First-principles data

## Rb6Te2O9 in C2/c
r²SCAN results
electron Fröhlich coupling constant: 5.02
e⁻ polaron binding energy: 153 meV
effective mass of the electron polaron: 3.0 mₑ
valence-band Fröhlich constant: 19.8
⟨ħω_LO⟩: 28 meV